Within r2SCAN meta-GGA, LiScSi2O6 pyroxene (C2/c) (remark: has imaginary modes) is found to have a largest imaginary phonon frequency of -28 1/cm, an ω_max of 1166 1/cm and a highest zone-center longitudinal optical phonon frequency of 1166 1/cm.

elpasolite Rb2KCrF6 was studied in r2SCAN+U (remark: has imaginary modes), where its largest imaginary phonon frequency equals -46 1/cm, its ω_max equals 593 1/cm and its highest zone-center longitudinal optical phonon frequency equals 591 1/cm.

Ga2SnF8 (P-3m1) was studied in r2SCAN meta-GGA (remark: has imaginary modes), where its largest imaginary phonon frequency equals -61 1/cm, its ω_max equals 667 1/cm and its highest zone-center longitudinal optical phonon frequency equals 659 1/cm.

Within r2SCAN meta-GGA, NdAlH6 (R-3m) (remark: has imaginary modes) is found to have a largest imaginary phonon frequency of -143 1/cm and an ω_max of 1722 1/cm.